Within GW (G0W0 from LDA), B<sub>2</sub>NP [P-4m2] (uniaxially strained by +1.5% along [001]) is found to have a calculated minimum direct band gap of 1.679 eV. Within DFT (r2SCAN), MnO<sub>4</sub>Ti [I4<sub>1</sub>md] is found to have a crystallographic density D<sub>x</sub> of 4.71 g/cm3, an E<sub>compound</sub> − E<sub>competing</sub> phases of 27 meV atom⁻¹ and a crystal binding energy relative to isolated atoms of 5.85 eV per atom. Within r²SCAN+rVV10, Mn<sub>4</sub>SnTe<sub>5</sub> [I4/mmm] is found to have a crystallographic density D<sub>x</sub> of 5.44 g/cm3, an E<sub>compound</sub> − E<sub>competing</sub> phases of 62 meV atom⁻¹, a crystal binding energy relative to isolated atoms of 3.43 eV per atom and a DOS(E<sub>F</sub>) of 0.23 per eV per atom. Within G0W0 with spin-orbit coupling, rubidium tetrabromoaurate(III) [P2<sub>1</sub>/c] is found to have a calculated bandgap of 3.24 eV. pyrite-type palladium diarsenide was studied in DFT (r2SCAN), where its formation energy per atom equals -0.35 eV per atom. Within DFT (r2SCAN), B<sub>2</sub>Be<sub>2</sub>O<sub>5</sub> [I-42m] is found to have a calculated bandgap of 6.77 eV. GeTe<sub>4</sub>Tl<sub>4</sub> [P-42<sub>1</sub>c] was studied in hybrid DFT (HSE06), where its calculated bandgap equals 0.73 eV. Within DFT (r2SCAN), K2SnGe2O7 [C2/c] is found to have a crystallographic density D<sub>x</sub> of 4.54 g/cm3, an E<sub>compound</sub> − E<sub>competing</sub> phases of -11 meV atom⁻¹ and a crystal binding energy relative to isolated atoms of 4.66 eV per atom. Within DFT (r2SCAN), Fe<sub>2</sub>MnSb [Fm-3m] is found to have an average volume per atom of 13.9 Å³/atom. Within DFT (r2SCAN), a two-dimensional (2D) nanosheet of STeW [C2/m] (2-layer) is found to have a VBM depth below vacuum of 4.81 eV. Within DFT (PBE), Ba<sub>3</sub>CdTe<sub>4</sub> [I-43m] is found to have a formation energy per atom of -1.38 eV per atom. Within DFT (r2SCAN), AuBi<sub>2</sub>O<sub>4</sub>Pr [P4/mmm] (remark: 4f moments left out) is found to have a net spin moment of 0.00 μ_B/atom. rock-salt lead monoselenide (uniaxially strained by +2.4% along [001]) was studied in DFT (PBE), where its electron effective mass equals 0.13 m₀. In experiments on unstrained PbSe (NaCl type, Fm-3m), the electron mass is 0.3 m_e (300 K, density-of-states). Within DFT (r2SCAN), potassium hexafluoroprotactinate(V) [Fm-3m] is found to have a net spin moment of 0.00 μ_B/atom. Within rigid-ion Morse (force field), CaO<sub>2</sub>Zn [I4<sub>1</sub>/amd] (remark: without LO-TO splitting) is found to have a highest-frequency Γ mode without LO–TO splitting of 609 cm⁻¹. GeMg<sub>2</sub>Pt [P6<sub>3</sub>/mmc] was studied in DFT (r2SCAN), where its flat-surface solar absorptance equals 49 %, its plasmonic FOM (−Re ε/Im ε) at 633 nm equals 0.00, its optical reflectivity at a wavelength of 633 nm equals 53 % and its daylight transmittance at a film thickness of 10 nm equals 24 %. AsIrPa<sub>2</sub> [R-3m] was studied in DFT (r2SCAN), where its bulk modulus B<sub>0</sub> equals 123 GPa. Within WC, CuIrW<sub>2</sub> [Pmm2] is found to have a density of electronic states g(E) within roughly 0.2 eV on either side of the Fermi level of 0.650 states/eV per atom and a Fermi-surface average of v<sub>F</sub> of 4.002 10⁵ m/s. Within PET-OMAD-S (machine-learned potential), Ca<sub>3</sub>MgS<sub>4</sub> [Pm-3m] is found to have a speed of sound (shear waves, polycrystal) of 3.981 km/s and a Debye temperature derived from elastic moduli of 473.5 K. Within hybrid DFT (HSE06), Li<sub>4</sub>MgN<sub>2</sub> [R3m] is found to have a calculated direct band gap of 3.39 eV. ZB indium monophosphide (uniaxially strained by -1.2% along [111]) was studied in DFT (PBEsol), where its electron effective mass equals 0.05 m₀. In experiments on unstrained InP (F-43m), the electron mass is 0.079 m_e (298 K, density-of-states). CdMg<sub>5</sub>Ni<sub>2</sub>Sm<sub>2</sub> [C2/m] was studied in DFT (PBEsol), where its crystallographic density D<sub>x</sub> equals 5.20 g/cm3 and its DOS(E<sub>F</sub>) equals 0.54 per eV per atom. As<sub>2</sub>K<sub>2</sub>O<sub>6</sub>Zr [R-3m] was studied in hybrid DFT (HSE06), where its calculated bandgap equals 4.25 eV. rock-salt tin antimonide was studied in PBEsol with the coupling to phonons, where its Sommerfeld constant γ equals 3.40 mJ/(mol K²).